DFT results

r²SCAN+rVV10 predicts that HfO2(100) [Pca2_1] with a LaSn3(110) [Pm-3m] overlayer (remark: this method failed a lab check: work of separation) has an ideal work of separation (W_sep) of 0.95 J/m2.
SevenNet-l3i5 (machine-learned potential) predicts that Ta6Te (No. 15) has a bulk modulus K of 151 GPa.
r²SCAN with HSE06 band edges gives a magnesium-on-yttrium substitution in InYF6 (No. 225) (in the growth that favours it most) (remark: further charges may be stable) a defect formation energy E^f for a mid-gap Fermi level of 0.07 eV.
r²SCAN+rVV10 shifted to the HSE06 gap predicts that LiBa2AgP2 (P-6m2) has a theoretical absorption onset energy minus bandgap of 0.52 eV, an energy at which direct absorption first reaches 10 per micrometre of 2.19 eV, an α_direct at λ = 589 nm of 8.2 per μm and an ideal solar cell efficiency for a 0.5 μm thick absorber with direct absorption only of 18.4 %.
r²SCAN with HSE06 band edges gives antisite gallium on the sodium sublattice in Ga2Na2GeO6 (No. 12) (remark: further charges may be stable) a (+2/0) thermodynamic transition level above the valence band edge of 3.38 eV and a (+2/0) thermodynamic transition level below the conduction band edge of 1.77 eV.
r²SCAN predicts that Mg6La2Si3 (No. 189) has a PDOS(EF) of lanthanum 5d orbitals per eV per atom of La of 0.25, a PDOS(EF) of lanthanum 4f orbitals per eV per atom of La of 0.030 and a PDOS(EF) of silicon 3p orbitals per eV per atom of Si of 0.066.
r²SCAN+rVV10 predicts that BaCu2O2(001) [I4_1/amd] with an InP(100) [F-43m] overlayer has an ideal work of separation (W_sep) of 2.15 J/m2, a smallest cross-interface atomic separation of 1.62 Å and an interface dipole of 3.36 eV.
r²SCAN+rVV10 predicts that LiHF (Fmmm) has a zz component of the Li electric-field-gradient tensor in its principal axis system of 0.174 ×10²¹ V/m², a quadrupole asymmetry parameter for lithium of 0.05, a magnitude of the Li quadrupole coupling constant of 0.168 MHz, a highest NQR transition frequency for Li of 0.084 MHz, a zz component of the H electric-field-gradient tensor in its principal axis system of 3.15 ×10²¹ V/m² and a quadrupole asymmetry parameter for hydrogen of 0.03.
r²SCAN predicts that lead vanadate fluorapatite (V3Pb5O12F) has a mean Bader charge on lead atoms of 1.52 e, a mean Bader charge on vanadium atoms of 2.22 e, a mean Bader charge on oxygen atoms of -1.12 e and a mean Bader charge on fluorine atoms of -0.81 e.
r²SCAN gives Sc4Ni2PdAg (R-3m) an ε2^inter(0.5 eV) of 42, an ε2^inter(0.75 eV) of 16, an ε2^inter(1 eV) of 8.5, an ε2^inter(1.25 eV) of 7.6, an ε2^inter(1.5 eV) of 7.7 and an ε2^inter(2 eV) of 8.9.
r²SCAN predicts that PtNb6Ti2 (No. 12) has a 450 nm reflectance of 58 %, a 550 nm reflectance of 65 %, a 633 nm reflectance of 66 % and a 650 nm reflectance of 66 %.
r²SCAN+rVV10 gives GeS (No. 156) (at 600 K) a κL along a of 6.2 W m⁻¹ K⁻¹, a b-direction phonon thermal conductivity kph of 6.2 W m⁻¹ K⁻¹ and a κ_lat (c axis) of 1.3 W m⁻¹ K⁻¹.
PBEsol0 predicts that Al2In4P5As (No. 156) (on the lattice of In4Ga2P5As) has a theoretical band gap of 2.15 eV.
r²SCAN gives Al2Zn (No. 139) a modulus of rigidity of 36.1 GPa, an elastic modulus (E) of 95.6 GPa, a Poisson's ratio σ of 0.32, a density of 4.27 g cm⁻³, an inverse volume compressibility of 90.8 GPa and a universal anisotropy index A^U of 0.06.
r²SCAN gives CaMo2O4 (Cmcm) a mean-field transition temperature TMF of 643 K and a Weiss temperature of -790 K.
r²SCAN + SOC gives Zn2FeHf6 (No. 189) a magnetic anisotropy energy density of 0.44 MJ/m³ and a magnetic anisotropy energy (MAE) of 0.48 meV per magnetic atom.
HSE06 gives ordered Mg0.5Zn0.5Te(01-18) (No. 160) (MgZnTe2 termination above MgZnTe2, from the bulk band edges) a surface EA of 3.64 eV.
HSE06 predicts that the oxygen self-interstitial in O-Y glass (40 at.% Y, balance O) (mean over sites) (remark: this method failed its lab check; a learned potential made the glass; only 3 of 6 sites gave a value) has an effective correlation energy U for charge state 0 of 1.20 eV.
r²SCAN predicts that TiZr2Ba3O9 (No. 164) has an rms atomic displacement of barium per Cartesian direction at 298 K of 0.078 Å, an rms atomic displacement of zirconium per Cartesian direction at 298 K of 0.056 Å, an rms atomic displacement of titanium per Cartesian direction at 298 K of 0.065 Å and an rms atomic displacement of oxygen per Cartesian direction at 298 K of 0.086 Å.
r²SCAN gives RuFeLa2As2O2 (No. 115) a Ru 4d orbital occupancy per atom of 7.5, a ruthenium 4d band centre (filled states only, Fermi level at zero) of -2.66 eV, an As 4s orbital occupancy per atom of 1.6, an arsenic 4s band centre (filled states only, Fermi level at zero) of -11.81 eV, an As 4p orbital occupancy per atom of 3.7 and an arsenic 4p band centre (filled states only, Fermi level at zero) of -3.93 eV.
r²SCAN predicts that Ni4MnNb (No. 12) has a zz component of the Nb electric-field-gradient tensor in its principal axis system of 4.21 ×10²¹ V/m², a quadrupole asymmetry parameter for niobium of 0.84, a magnitude of the Nb quadrupole coupling constant of 32.6 MHz, a highest NQR transition frequency for Nb of 5.10 MHz, a zz component of the Mn electric-field-gradient tensor in its principal axis system of 0.85 ×10²¹ V/m² and a quadrupole asymmetry parameter for manganese of 0.19.
PBEsol gives ordered HgS0.6Se0.4 (No. 8) a V/N of 26.9 Å³ per atom.
r²SCAN+rVV10 with HSE06 band edges gives a Ge2As2Te5(0001) [P-3m1]/PbS(111) [Fm-3m] stack a valence band offset (film relative to the substrate) of -0.438 eV and a conduction band offset (film relative to the substrate) of -0.430 eV.
HSE06 + SOC predicts that CaZnSi (P63/mmc) has a thermopower S (undoped, a direction, 300 K) of 6 μV/K, a thermopower S (undoped, a direction, 600 K) of 18 μV/K, a thermopower S (undoped, a direction, 900 K) of 23 μV/K, a thermopower S (undoped, c direction, 300 K) of -117 μV/K, a thermopower S (undoped, c direction, 600 K) of -158 μV/K and a thermopower S (undoped, c direction, 900 K) of -173 μV/K.